First-principles data

monoclinic C18H12F4N2S2 [P21/c, no. 14] by r2SCAN+rVV10 -> per-atom electron population of the occupied C(2p) states 2.7, VBM-referenced center of mass of the occupied C 2p partial DOS -5.09 eV, per-atom electron population of the occupied H(1s) states 0.7, VBM-referenced center of mass of the occupied H 1s partial DOS -5.87 eV, per-atom electron population of the occupied N(2p) states 3.5, VBM-referenced center of mass of the occupied N 2p partial DOS -2.97 eV
Cs2Li4BiAs [Pmm2] by r2SCAN+rVV10 shifted to the HSE06 gap -> calculated onset–gap separation (E_onset − E_gap) 0.83 eV, direct absorption onset at α = 10 μm⁻¹ 2.25 eV, direct absorption coefficient at 589 nm 5.9 per μm, ideal PCE at 0.5 μm absorber thickness (direct transitions only) 17.6 %
tetragonal Hf3TiPd12 [P4/mmm, no. 123] by r2SCAN -> principal component of the electric field gradient at the titanium site 1.96 ×10²¹ V/m², EFG asymmetry parameter η at the Ti site 0.00, absolute value of the nuclear quadrupole coupling constant of titanium 11.7 MHz, highest ν_NQR(Ti) 2.51 MHz
monoclinic YSn3Se6 [P21/m, no. 11] by r2SCAN+rVV10 -> density of electronic states at εF 0.28 per eV per atom
monoclinic C12H8MnN4S2 [C2/c, no. 15] by r2SCAN+rVV10 -> compression modulus 13 GPa
monoclinic La2PtGa(010) [P21/m, no. 11], t_film = 13.0 Å by HSE06 -> vacuum work function 3.1 eV
orthorhombic Sc3Cu4Si4 [Immm, no. 71] by r2SCAN (remark: metallic, and in good metals electrons carry most of the heat) -> Wiedemann–Franz estimate of κe at T = 300 K 44 W m⁻¹ K⁻¹, K/G 1.44, compressional wave velocity 6.98 km s⁻¹, transverse elastic wave velocity vt 4.19 km s⁻¹, vm 4.64 km s⁻¹, θ_Debye 561 K, theoretical minimum κL 1.4 W m⁻¹ K⁻¹
monoclinic Sr5Si2N6 [C2/m, no. 12] by r2SCAN -> CB effective mass me* at 4° from the a* direction 0.42 m_0, electron m* (∥ b) 0.45 m_0, effective mass mn* for electrons 4° away from the c axis 0.55 m_0
monoclinic AuSbO3 [C2/m, no. 12] by r2SCAN+SOC (remark: The undoped crystal's own electrons and holes change the coefficient by 10 μV/K or more up to 10²⁰ per cm³ at 300 K, up to 10²⁰ at 600 K and up to 10²¹ at 900 K, and the second set's often at heavier doping and lower temperature too. Those values, of which some even have their sign reversed, hang on the overlap, and on giving electrons and holes the same relaxation time. r2SCAN can close a real gap. HSE06 gives these bands a gap of 0.44 eV) -> intrinsic Seebeck coefficient at 300 K -12 uV/K, intrinsic Seebeck coefficient at 600 K -26 uV/K, intrinsic Seebeck coefficient at 900 K -33 uV/K
rhombohedral CoPt2Al4 [R-3m, no. 166] by r2SCAN -> Bader partial charge averaged over Co sites -0.72 e, Bader partial charge averaged over Pt sites -3.77 e, Bader partial charge averaged over Al sites 2.06 e
hexagonal Ca2NbIr3 [P63/mmc, no. 194] by r2SCAN -> reflectance (λ = 450 nm) 52 %, reflectance (λ = 550 nm) 54 %, reflectance (λ = 633 nm) 56 %, reflectance (λ = 650 nm) 56 %
HfRuGe [P-62m] by r2SCAN -> unscreened plasma energy of the conduction electrons 3.95 eV, minimum unscreened plasma energy over polarizations 1.88 eV, lowest bulk plasmon energy 21.15 eV, solar absorptivity of the opaque material 46 %, T_vis of a 10 nm film 20 %, spectral width of the hyperbolic regime 0.59 eV
triclinic C15H22AlNO [P-1, no. 2] by r2SCAN+rVV10 -> energy above the hull (EAH) 244 meV/atom, E_coh 4.57 eV/atom, density 1.22 g/cm3
Ra2Pt3O8 [C2/m] by HSE06 -> calculated lowest direct bandgap 2.45 eV, calculated band gap with SOC 2.44 eV, calculated min. direct gap (incl. SOC) 2.54 eV
cubic HfFe4Zr [F-43m, no. 216], under uniaxial strain of +2% in the [001] direction, other dimensions fixed by GAM -> magnetic moment per atom 1.2 μ_B/atom
orthorhombic ScCrO2Cl2 [Pmm2, no. 25] by r2SCAN+U+rVV10 -> layer height h from lowest to highest nucleus 5.27 Å, relaxation strain of the exfoliated layer 0.0 %, interlayer spacing in the crystal 7.88 Å, minimum interatomic separation between neighbouring layers 3.66 Å
triclinic C9H14Br5Cu2N [P-1, no. 2] by r2SCAN+rVV10 -> ΔHf -0.2 eV/atom
cubic CeCu6O8Br [Fm-3m, no. 225] by r2SCAN -> reflectance (λ = 450 nm) 25 %, reflectance (λ = 550 nm) 25 %, reflectance (λ = 633 nm) 27 %, reflectance (λ = 650 nm) 26 %
tetragonal KRbMg2Bi2 [P4mm, no. 99] by HSE06 -> V/N 35 Å^3/atom
rhombohedral boron monoselenide (BSe) [R-3m, no. 166], under biaxial strain of -0.8% in the (0001) plane by r2SCAN+D4 -> elastic strain energy 1.966 meV/atom, mean in-plane stress (negative in compression) -2.402 GPa
tetragonal barium orthosilicate (Ba2SiO4) [I4/mmm, no. 139] by r2SCAN0 -> calculated lowest direct bandgap 5.67 eV, density 6.33 g/cm3, energy relative to competing phases 373 meV/atom; vs experimental value: Ba2SiO4 (Pnma): density 5.4 g/cm³
cubic MgNiPtZn [F-43m, no. 216] by PBEsol -> V/N 14 Å^3/atom
Sc2AuAl [Amm2] by r2SCAN -> calculated band gap 0.0 eV
interface between YS and AlGaN2 (0001) by r2SCAN with HSE06 band edges (remark: this method failed its lab check) -> n-type Schottky barrier height 1.50 eV, p-type Schottky barrier height 2.69 eV
rhombohedral Ge4TeSe3 [R3m, no. 160] by r2SCAN+SOC (remark: The undoped crystal's own electrons and holes change the coefficient by 10 μV/K or more up to 10¹⁸ per cm³ at 300 K, up to 10¹⁹ at 600 K and up to 10²⁰ at 900 K, and the second set's often at heavier doping and lower temperature too. Those values hang on the gap, and on giving electrons and holes the same relaxation time. r2SCAN usually makes a gap too narrow. HSE06 gives these bands a gap of 0.21 eV) -> S_undoped(300 K) with DOS scattering -129 uV/K, S_undoped(600 K) with DOS scattering -88 uV/K, S_undoped(900 K) with DOS scattering -68 uV/K
tetragonal La2Au3ZnSn4 [P-4m2, no. 115] by r2SCAN -> calculated band gap with SOC 0.00 eV
triclinic BaMnSn2F8 [P-1, no. 2] by r2SCAN+U+rVV10 -> stiffness coefficient c11 63.2 GPa, stiffness coefficient c12 28.2 GPa, stiffness coefficient c13 9.4 GPa, stiffness coefficient c22 63.5 GPa, stiffness coefficient c23 23.9 GPa, stiffness coefficient c33 67.2 GPa
trigonal Ga3Al2BAs6 [P3m1, no. 156] by PET-OMAD-S (machine-learned potential) -> lowest zone-center optical phonon frequency (negative if imaginary) 38.44 cm^-1
orthorhombic Ba3SiF2 [Immm, no. 71] by HSE06 -> calculated band gap 0.0 eV
orthorhombic BiCuNiS3 [P212121, no. 19] by r2SCAN shifted to the HSE06 gap -> a-axis refractive index at 589 nm 3.75, index of refraction for b-polarized light (589 nm) 4.72, nc(589 nm) 4.35
orthorhombic BiSbS3 [Pnma, no. 62] by r2SCAN+SOC -> SOC-induced valence-band spin splitting 0.00 meV, valence-band spin-splitting strength αv 0.00 eV Å, conduction-band spin splitting 0.00 meV, spin-splitting coefficient α for conduction electrons 0.00 eV Å
tetragonal LiAg2SbS4 [I-4, no. 82] by HSE06 -> V/N 24 Å^3/atom